Computed values

* Mn$_{2}$LaAsN$_{2}$ [P2$_{1}$/m]: r2SCAN meta-GGA absolute value of the nuclear quadrupole coupling constant of manganese 34.7 MHz, maximum manganese nuclear quadrupole resonance (NQR) frequency 9.20 MHz, electric field gradient V$_{zz}$ at As 4.79 ×10²¹ V/m², As-site field-gradient asymmetry parameter 0.57, absolute value of the nuclear quadrupole coupling constant of arsenic 36.0 MHz, maximum arsenic nuclear quadrupole resonance (NQR) frequency 18.9 MHz
* U$_{2}$YCs$_{3}$Te$_{6}$ [C2/m]: r2SCAN+rVV10 net spin moment 0.50 μ_B/atom
* Mg$_{2}$NaKSi$_{4}$O$_{10}$F$_{2}$ [C2/m]: r2SCAN meta-GGA highest polar LO phonon frequency 1144 cm-1
* Ti$_{4}$CuS$_{8}$ [F-43m]: r2SCAN meta-GGA average Cu Bader charge 0.63 e, average Ti Bader charge 1.84 e, average S Bader charge -1.00 e
* BaLa4 [I4/mmm], (101) surface, 11.0 Å film: r2SCAN meta-GGA surface energy σ 0.68 J/m2
* TaPtSe5 [Cmcm]: HSE06 hybrid DFT theoretical VBM–CBM gap 0.00 eV
* In$_{5}$Co$_{2}$Zr$_{4}$ [P2/m]: r2SCAN meta-GGA net spin moment 0.00 μ_B/atom
* Al$_{2}$Co$_{3}$ [R-3m]: r2SCAN+rVV10 average volume per atom 12.7 Å^3/atom
* YBiO4 [C2/c], electrons: r2SCAN + spin-orbit coupling maximum S²σ/τ at 300 K 2.5 ×10¹⁰ W/(m K² s), maximum S²σ/τ at 600 K 6.6 ×10¹⁰ W/(m K² s), maximum S²σ/τ at 900 K 12 ×10¹⁰ W/(m K² s)
* YGe3 [Cmcm], -2% uniaxial strain along [010]: CHGNet 0.3.0 (machine-learned potential) average volume per atom 21.1 Å^3/atom
* IrSbTe [P2$_{1}$3], electron trapped by its own lattice distortion: r2SCAN meta-GGA (remark: no self-trapped carrier was found) self-trapping energy 0.00 eV
* Ra2AmWO6 [Fm-3m]: r2SCAN+U real permittivity ε′ at 633 nm 1.3, imaginary part of the dielectric constant at a wavelength of 633 nm 0.01
* AuRuLa$_{2}$C [P4/mmm]: r2SCAN meta-GGA density of states at the Fermi energy 0.47 per eV per atom
* Co$_{0.062}$Zr$_{0.938}$O$_{2}$ [P2$_{1}$/c], random substitutional alloy: r2SCAN meta-GGA average sphere-integrated spin moment magnitude per Co atom 0.79 Bohr magnetons
* BiPdSb [P4/nmm]: r2SCAN+rVV10 absolute value of the nuclear quadrupole coupling constant of bismuth 180 MHz, maximum bismuth nuclear quadrupole resonance (NQR) frequency 30.0 MHz, electric field gradient V$_{zz}$ at Sb -7.46 ×10²¹ V/m², Sb-site field-gradient asymmetry parameter 0.00, absolute value of the nuclear quadrupole coupling constant of antimony 98.0 MHz, maximum antimony nuclear quadrupole resonance (NQR) frequency 29.4 MHz
* Ag4PbMg7Ga4Se16 [P1]: HSEsol average volume per atom 25.6 Å^3/atom
* CuPt-ordered AlGaAs$_{2}$: r2SCAN meta-GGA stiffness matrix element C$_{11}$ 144 GPa, stiffness matrix element C$_{12}$ 43.8 GPa, stiffness matrix element C$_{13}$ 34.8 GPa, stiffness matrix element C$_{33}$ 153 GPa, stiffness matrix element C$_{44}$ 40.6 GPa, stiffness matrix element C$_{14}$ -12.6 GPa
* CuAgSr$_{2}$O$_{4}$ [P4/mmm], 300 K: r2SCAN meta-GGA third-order force as a percentage of the second-order force for classical thermal displacements 21, percentage contribution of four-phonon processes to the scattering of heat-carrying phonons 9, percentage of κ$_{lat}$ carried by phonon coherences 6
* ZrRh$_{3}$ in contact with germanium(110): r2SCAN with HSE06 band edges (remark: this method failed its lab check) barrier height Φ$_{Bn}$ 0.57 eV, barrier height Φ$_{Bp}$ 0.08 eV
* SnBaTe$_{2}$ [P2$_{1}$/c]: r2SCAN and r2SCAN+rVV10 low-frequency dielectric constant 17.7
* CaMoO$_{4}$ (calcium molybdate) [C2/m]: r2SCAN meta-GGA DOS effective mass m$_{d}$* of the conduction band 2.4 mₑ, effective density of states for electrons at T = 300 K 9.3e+19 cm^-3, splitting between the lowest and second-lowest conduction bands 0.12 eV, effective mass (holes) 22 mₑ, density of states effective mass of holes 14 mₑ, N$_{v}$ at 300 K 1.4e+21 cm^-3
* Al [R-3m]: r2SCAN meta-GGA lightness in the CIE L*a*b* color space 97, CIELAB red-green coordinate a* 0.00, yellowness (b*) 0.00, C* 0.00
* Fm-3m KI(110) on Fd-3m ZnAl2S4(110), fit 2: r2SCAN+rVV10 with HSE06 band edges ΔE$_{v}$ (KI relative to ZnAl$_{2}$S$_{4}$) 0.590 eV, ΔE$_{c}$ (KI relative to ZnAl$_{2}$S$_{4}$) 1.89 eV
* IrP$_{2}$ (iridium diphosphide) [P2$_{1}$/c], (001) facet, top layer P, then P and Ir, from the bulk band edges: r2SCAN meta-GGA surface ionisation energy 5.41 eV